First-principles data

## monoclinic BaSiS3 [C2/m, no. 12]
WC results
volume of the unit cell: 481.7 Å³
number of formula units Z: 4
volume per atom: 24.08 Å³

## rhombohedral Pt2AgCu4 [R3m, no. 160]
EAM (force field) results
unit-cell volume (hexagonal axes): 278.6 Å³
number of atoms in the cell: 21

## Zr2AlN [P63/mmc]
r²SCAN results
unit-cell volume (Z = 2): 131.2 Å³

## Cu2Au6In [Immm]
GGA-PBEsol results
cell volume V: 292.8 Å³
number of formula units Z: 2

## rhombohedral CdMg4S5 [R3m, no. 160]
MACE-MPA-0 (machine-learned potential) results
cell volume V (hexagonal axes): 714.1 Å³
number of formula units Z: 3

## SrMg2As2O8 [R-3]
PBEsol+D3(BJ) results
unit cell volume (hexagonal axes, 39 atoms): 455.2 Å³

## monoclinic Cs6H5F [C2/m, no. 12]
r2SCAN+rVV10 results
unit-cell volume: 720.7 Å³
number of atoms in the cell: 24

## monoclinic La6Ir3Sn [P2_1/m, no. 11]
r2SCAN+rVV10 results
unit cell volume: 600.4 Å³
number of atoms in the cell: 20
volume per atom: 30.02 Å³

## monoclinic Hf3WC4 [C2/m, no. 12]
r²SCAN results
conventional cell volume (16 atoms): 188.9 Å³

## rhombohedral Mg2BiSbO6 [R-3, no. 148]
HISS results
volume of the unit cell (hexagonal axes, 30 atoms): 370.4 Å³
volume per atom: 12.35 Å³

## Li2TiF6 [P-31c]
r²SCAN results
volume of the unit cell: 1052 Å³
number of atoms in the cell: 54

## hexagonal ScAuO2 [P6_3/mmc, no. 194]
optB88-vdW results
unit cell volume (Z = 2): 112.1 Å³